Calculated properties

crystal & symmetry & functional & remark & result \\
\hline
monoclinic AlBIn$_2$N$_4$ & #8 & GGA-PBE & - & unit cell volume 190.9 Å³; number of atoms in the cell 16 \\
monoclinic B$_2$Na$_2$O$_5$Zn & #15 & r²SCAN & - & cell volume V (Z = 4) 456.8 Å³ \\
hexagonal Sc$_3$AgZn$_3$Si$_2$ (scandium silver zinc silicide) & #189 & r2SCAN+SOC & - & cell volume (Z = 1) 152.3 Å³ \\
tetragonal LiS$_2$Sb & #123 & vdW-DF-C09 & - & cell volume V (4 atoms) 80.51 Å³; volume per atom 20.13 Å³ \\
InAlP2 & P3m1 & GGA-PBEsol & - & unit cell volume (4 atoms) 91.23 Å³; volume per atom 22.81 Å³ \\
cubic Mg$_2$Ni$_6$N (magnesium nickel nitride) & #225 & r²SCAN & - & unit cell volume (Z = 4) 397.1 Å³ \\
trigonal AsCaCu$_2$P & #156 & GGA-PBEsol & - & volume of the conventional unit cell 88.54 Å³; number of atoms in the cell 5; volume per atom 17.71 Å³ \\
rhombohedral FeLaO$_6$Sb$_2$ & #146 & GGA-PBEsol & doubtful & cell volume (hexagonal axes) 437.8 Å³; number of formula units Z 3 \\
orthorhombic GeSe$_2$ & #21 & SCAN+rVV10 & - & cell volume V 156.8 Å³; number of formula units Z 2; volume per atom 26.13 Å³ \\
SiGe7 & P-4m2 & PET-OMAD-S (machine-learned potential) & - & volume of the unit cell 179.0 Å³; number of atoms in the cell 8 \\
HfPdCoSi2 & I-4m2 & LAK & - & volume of the conventional unit cell (Z = 2) 146.5 Å³; volume per atom 14.65 Å³ \\
orthorhombic ZrTi$_2$N$_3$ (zirconium titanium nitride) & #71 & r²SCAN & - & cell volume V (Z = 2) 125.0 Å³; volume per atom 10.42 Å³ \\
tetragonal LiCuO (lithium copper oxide) & #139 & r2SCAN+U+rVV10 & - & unit cell volume 267.1 Å³; number of formula units Z 8; volume per atom 11.13 Å³ \\
CuInMo3O8 & P63mc & r²SCAN & - & volume of the unit cell (26 atoms) 298.5 Å³; volume per atom 11.48 Å³ \\
Nb2PdTe4 & C2/m & SOGGA & - & unit cell volume (14 atoms) 314.9 Å³ \\
orthorhombic BaPdBiSb (barium palladium bismuth antimonide) & #63 & PET-OMat-S (machine-learned potential) & - & unit-cell volume (16 atoms) 486.5 Å³ \\
orthorhombic HfNiGe (hafnium nickel germanide) & #62 & r²SCAN & - & unit cell volume 181.6 Å³; number of atoms in the cell 12 \\
R-Nb2O5 & C2/m & PET-MAD-S 1.6 (machine-learned potential) & - & volume of the conventional unit cell 196.2 Å³; number of atoms in the cell 14 \\
cubic Na$_8$Sb$_4$Si & #227 & r2SCAN+rVV10 & - & volume of the unit cell (Z = 8) 3028 Å³ \\
Ga2CO & I-42d & LDA & - & cell volume 190.6 Å³; number of formula units Z 4; volume per atom 11.92 Å³ \\
tetragonal Ca$_3$Al$_2$O$_6$ (calcium aluminum oxide) & #139 & r2SCAN+D3(BJ) & - & cell volume V 249.4 Å³; number of formula units Z 2 \\
tetragonal Pb$_2$BiNbO$_6$ (lead bismuth niobium oxide) & #123 & revPBE & - & cell volume (10 atoms) 161.5 Å³ \\
tetragonal ScZr$_3$ intermetallic & #123 & vdW-DF-cx & - & cell volume V (Z = 1) 90.43 Å³; volume per atom 22.61 Å³ \\
rhombohedral TiMo$_3$ intermetallic & #166 & GGA-PBEsol & - & unit cell volume (hexagonal axes) 183.2 Å³; number of atoms in the cell 12 \\